Computed values

BiRuAl2O6 (space group R3) by DFT (PBE) => unit-cell volume (hexagonal axes, Z = 3) 325.0 Å³, volume per atom 10.83 Å³
Sm5Rh7CoSn15 (space group Pm, #6) by DFT (PBE) => unit-cell volume (Z = 1) 608.4 Å³
In5P2As3 (space group Imm2, #44) by PET-MAD-S 1.6+D3(BJ) (machine-learned potential) => unit-cell volume (20 atoms) 538.2 Å³
NiPd2O4 (space group Cmmm, #65) by SevenNet-0 (machine-learned potential) => unit-cell volume (Z = 2) 156.7 Å³, volume per atom 11.20 Å³
SnTeS4 (space group P2/m, #10) by DFT-LDA => unit-cell volume 134.2 Å³, number of formula units Z 1
AuCuSeS3 (space group P21/m) by DFT (PBEsol) => unit-cell volume (Z = 2) 233.5 Å³
alpha-RhBi2 by MACE-MPA-0 (machine-learned potential) => unit-cell volume 304.4 Å³, number of atoms in the cell 12, volume per atom 25.36 Å³
TaMo8 (space group I4/mmm, #139) by HSE12 => unit-cell volume 281.2 Å³, number of formula units Z 2
La (space group I4/mmm, #139) by DFT (PBEsol) => unit-cell volume (2 atoms) 67.60 Å³
MgNi2O3 (space group Immm, #71) by r2SCAN meta-GGA => unit-cell volume (12 atoms) 109.1 Å³
Sc4N2Se3 (space group C2/m, #12) by PET-OMAD-S (machine-learned potential) => unit-cell volume 333.7 Å³, number of atoms in the cell 18
Pb2ZnTeO6 (space group R3, #146) by HSE06 hybrid DFT => unit-cell volume (hexagonal axes) 392.1 Å³, number of formula units Z 3
BaO (space group P4/nmm, #129) by r²SCAN+rVV10 => unit-cell volume 78.98 Å³, number of formula units Z 2
ScOs (space group Pm-3m, #221) by r2SCAN meta-GGA => unit-cell volume 32.92 Å³, number of atoms in the cell 2, volume per atom 16.46 Å³
Y3AlN4 (space group P3m1, #156) by PET-OMat-S (machine-learned potential) => unit-cell volume 131.0 Å³, number of atoms in the cell 8
V2C (space group P-3m1, #164) by AM05 => unit-cell volume 31.82 Å³, number of formula units Z 1
NbSeF2 (space group Immm, #71) by r²SCAN+rVV10 => unit-cell volume (16 atoms) 296.8 Å³
Au3Bi (space group Fm-3m, #225) by MACE-MPA-0 (machine-learned potential) => unit-cell volume (16 atoms) 336.0 Å³
Ag2H6N2IBr (space group Pm, #6) by DFT (PBEsol) => unit-cell volume 178.2 Å³, number of atoms in the cell 12, volume per atom 14.85 Å³
CoPt (space group Pmma, #51) by r2SCAN meta-GGA (remark: not the ground state) => unit-cell volume (Z = 2) 53.77 Å³
CaPdMn (space group Imma) by SevenNet-0 (machine-learned potential) (remark: not the ground state) => unit-cell volume (12 atoms) 239.1 Å³
Sb3O4Cl (space group P2/c) by r2SCAN meta-GGA => unit-cell volume (Z = 2) 293.4 Å³
Mn3FeBeB3 (space group Pm) by r2SCAN meta-GGA => unit-cell volume (8 atoms) 68.56 Å³
VO2 (space group Fm-3m, #225) by DFT (PBEsol) => unit-cell volume 104.6 Å³, number of atoms in the cell 12
BaSrAu4Ag2Zn4 (space group C2/m, #12) by HSE06 hybrid DFT => unit-cell volume 525.2 Å³, number of formula units Z 2
Ti2Ni3Zn2 (space group R-3m, #166) by r2SCAN meta-GGA => unit-cell volume (hexagonal axes) 281.0 Å³, number of formula units Z 3
CuAl2O4 (space group P-1, #2) by r2SCAN meta-GGA => unit-cell volume 67.55 Å³, number of formula units Z 1
bismite (Bi2O3) by r²SCAN+rVV10 => unit-cell volume 325.2 Å³, number of atoms in the cell 20
Ca3Hf3Si2C2 (space group P-4m2) by r2SCAN meta-GGA => unit-cell volume (Z = 1) 193.8 Å³, volume per atom 19.38 Å³
Mg2Cu4S3Se3 (space group P3m1, #156) by r2SCAN meta-GGA => unit-cell volume 245.0 Å³, number of formula units Z 1
MoW7 (space group P4/mmm, #123) by DFT (PBEsol) => unit-cell volume 125.4 Å³, number of atoms in the cell 8
Na6CS (space group P-6m2) by DFT (PBE) => unit-cell volume (8 atoms) 176.1 Å³